Computed values

monoclinic TiPbAs2O8 in C2/m, monoclinic
functional: HSE06
absorption edge at α = 10 μm⁻¹: 4.536 eV
589 nm reflectivity: 10.21 %
refractive index at a wavelength of 589 nm: 1.939
extinction coefficient at 589 nm: 0.000
refractive index at a wavelength of 193 nm: 2.025
extinction coefficient at 193 nm: 0.762

4H-SnS2, under 4 GPa pressure
functional: rev-vdW-DF2
absorption edge at α = 10 μm⁻¹: 1.975 eV
589 nm reflectivity: 37.78 %
refractive index at a wavelength of 589 nm: 4.057
extinction coefficient at 589 nm: 0.715
refractive index at a wavelength of 193 nm: 1.933
extinction coefficient at 193 nm: 2.674
observed: SnS2 (P-3m1) at ambient pressure: refractive index 2.16 (along c)

triclinic Al4B2N2As3P in P1, triclinic
functional: PBEsol
absorption edge at α = 10 μm⁻¹: 2.293 eV
589 nm reflectivity: 34.09 %
refractive index at a wavelength of 589 nm: 3.783
extinction coefficient at 589 nm: 0.290
refractive index at a wavelength of 193 nm: 1.831
extinction coefficient at 193 nm: 2.737

B4BiAsSb2 in Amm2, +0.8% biaxial strain in the (001) plane
functional: GW (G₀W₀@HSE06)
absorption edge at α = 10 μm⁻¹: 3.074 eV
589 nm reflectivity: 31.54 %
refractive index at a wavelength of 589 nm: 3.561
extinction coefficient at 589 nm: 0.061
refractive index at a wavelength of 193 nm: 2.196
extinction coefficient at 193 nm: 3.183

monoclinic MgSrO4 in C2, monoclinic, +1.5% equibiaxial strain in (100)
functional: HSE06
absorption edge at α = 10 μm⁻¹: 5.595 eV
589 nm reflectivity: 6.544 %
refractive index at a wavelength of 589 nm: 1.688
extinction coefficient at 589 nm: 0.000
refractive index at a wavelength of 193 nm: 1.940
extinction coefficient at 193 nm: 0.255

trigonal Bi2SrO6 in P-31m, trigonal
functional: r2SCAN
absorption edge at α = 10 μm⁻¹: 2.829 eV
589 nm reflectivity: 16.16 %
refractive index at a wavelength of 589 nm: 2.342
refractive index at a wavelength of 193 nm: 2.130
extinction coefficient at 193 nm: 0.589

monoclinic Ca2Si3O8 in C2/m, monoclinic, +0.5% equibiaxial strain in (001)
functional: r2SCAN
absorption edge at α = 10 μm⁻¹: 6.778 eV
589 nm reflectivity: 7.700 %
refractive index at a wavelength of 589 nm: 1.768
extinction coefficient at 589 nm: 0.000
refractive index at a wavelength of 193 nm: 2.053
extinction coefficient at 193 nm: 0.099

Cs2AgSbF6 in Fm-3m, on the lattice of Cs2KSbF6
functional: r2SCAN
absorption edge at α = 10 μm⁻¹: 3.294 eV
589 nm reflectivity: 8.138 %
refractive index at a wavelength of 589 nm: 1.798
extinction coefficient at 589 nm: 0.000
refractive index at a wavelength of 193 nm: 1.617
extinction coefficient at 193 nm: 0.199